PbSe(110) (Fm$\bar{3}$m) on CaF$_{2}$(110) (Fm$\bar{3}$m) by r2SCAN+rVV10 -> work of separation 0.35 J/m², shortest distance across 2.40 Å, interface dipole 1.01 eV
AlGaAs$_{2}$(100) (P$\bar{4}$m2) [zincblende (110)] on Si$_{3}$N$_{4}$(10$\bar{1}$0) (P6$_{3}$/m) by r2SCAN+rVV10 -> work of separation 2.00 J/m², shortest distance across 1.82 Å, interface dipole -1.31 eV
AgAlSe$_{2}$(110) (I$\bar{4}$2d) on SnSe(010) (Cmcm), lattice match 2 by r2SCAN+rVV10 -> work of separation 0.322 J/m², shortest distance across 2.44 Å, interface dipole 0.906 eV
AlGaAs$_{2}$(100) (P$\bar{4}$m2) [zincblende (110)] on ZnGa$_{2}$Te$_{4}$(100) (I$\bar{4}$) by r2SCAN+rVV10 -> work of separation 0.39 J/m², shortest distance across 2.58 Å, interface dipole -0.17 eV
ZnCO$_{3}$(10$\bar{1}$4) (R$\bar{3}$c) on CdO(100) (Fm$\bar{3}$m) by r2SCAN+rVV10 -> work of separation 0.59 J/m², shortest distance across 1.99 Å, interface dipole 0.87 eV
P-3m1 TiTe2(0001) on Cmcm V2B3(111) by r2SCAN+rVV10 -> work of separation 0.886 J/m², shortest distance across 2.28 Å, contact potential 0.0907 eV
BeTe(100) (F$\bar{4}$3m) on Cu$_{3}$VSe$_{4}$(100) (P$\bar{4}$3m), lattice match 2 by r2SCAN+rVV10 -> work of separation 0.770 J/m², shortest distance across 2.31 Å, interface dipole 1.11 eV
Ag(111) (Fm$\bar{3}$m) on Lu$_{2}$WO$_{6}$(100) (P2/c) by r2SCAN+rVV10 (remark: this method failed a lab check: work of separation) -> work of separation 0.770 J/m²
RhSi(100) (P2$_{1}$3) on MgF$_{2}$(100) (P4$_{2}$/mnm) by r2SCAN+rVV10 (remark: this method failed a lab check: work of separation) -> work of separation 0.381 J/m²
CoB(001) (Pnma) on Cu$_{2}$ZnSiS$_{4}$(010) (Pmn2$_{1}$) by r2SCAN+rVV10 (remark: this method failed a lab check: work of separation) -> work of separation 1.23 J/m²
Ga$_{2}$AsP(100) (P$\bar{4}$m2) [zincblende (110)] on CuBr(110) (F$\bar{4}$3m) by r2SCAN+rVV10 -> work of separation 1.13 J/m², shortest distance across 2.18 Å, interface dipole -0.02 eV
ZrC(100) (Fm$\bar{3}$m) on LaMg(110) (Pm$\bar{3}$m) by r2SCAN+rVV10 -> work of separation 2.26 J/m², shortest distance across 2.23 Å, contact potential 0.73 eV
PtF$_{4}$(010) (Fdd2) on SnF$_{4}$(001) (I4/mmm), lattice match 2 by r2SCAN+rVV10 -> work of separation 0.116 J/m², shortest distance across 2.59 Å, interface dipole 0.0313 eV
Cd(0001) on a Ti-terminated Ti$_{2}$AlC(0001) (211 MAX structure) substrate by r2SCAN+rVV10 -> work of separation 3.07 J/m², work of adhesion (at most twice the metal's surface energy) 0.92 J/m², contact angle 0 degrees, spacing 2.43 Å
SrO(100) (Fm$\bar{3}$m) on HfO$_{2}$(100) (P4$_{2}$/nmc), lattice match 3 by r2SCAN+rVV10 -> work of separation 1.05 J/m², shortest distance across 2.09 Å, interface dipole -1.83 eV
Mg$_{3}$P$_{2}$O$_{8}$(011) (P2$_{1}$/c) on ZnO(11$\bar{2}$0) (P6$_{3}$mc) by r2SCAN+rVV10 -> work of separation 0.776 J/m², shortest distance across 2.00 Å, interface dipole 0.604 eV
CaMg$_{2}$N$_{2}$(0001) (P$\bar{3}$m1) on CaMg$_{2}$Sb$_{2}$(0001) (P$\bar{3}$m1) by r2SCAN+rVV10 -> work of separation 0.91 J/m², shortest distance across 2.13 Å, interface dipole -1.07 eV
I4/m Ga2Te5(100) on Fm-3m CeO2(111) by r2SCAN+rVV10 -> work of separation 0.307 J/m², shortest distance across 3.24 Å, interface dipole -0.270 eV
I-42m Cu2CdGeSe4(001) on Fm-3m Rb2Te(110) by r2SCAN+rVV10 -> work of separation 0.586 J/m², shortest distance across 2.50 Å, interface dipole 1.44 eV
Cu$_{2}$MgSiSe$_{4}$(110) (Pmn2$_{1}$) on AlGaN$_{2}$(010) (Pmc2$_{1}$) [wurtzite (10-10)] by r2SCAN+rVV10 -> work of separation 0.90 J/m², shortest distance across 1.96 Å, interface dipole 0.67 eV
Ta$_{2}$B(101) (I4/mcm) on ScAlN$_{2}$(100) (Pmc2$_{1}$) [wurtzite (11-20)] by r2SCAN+rVV10 (remark: this method failed a lab check: work of separation) -> work of separation 2.93 J/m²
PtSi(101) (Pnma) on AlInP$_{2}$(112) (P$\bar{4}$m2) [zincblende (110)] by r2SCAN+rVV10 (remark: this method failed a lab check: work of separation) -> work of separation 1.70 J/m²
bilayer YGaI by r2SCAN+rVV10 -> work of separation 0.237 J/m², shear stiffness 9.83 GPa/nm, gap between the layers' outermost nuclei 3.44 Å
R-3m Bi2Se3(0001) on P63/mmc MoS2(0001) by r2SCAN+rVV10 -> work of separation 0.26 J/m², shortest distance across 3.31 Å, interface dipole -0.05 eV